DFT results

According to r²SCANh, Ba7SnTa16O48 in P-31m has a total spin moment per formula unit of 0.00 μB.
According to r²SCAN+U, K2CoO3 in Imm2 has a net moment of 0.00 μB/formula unit.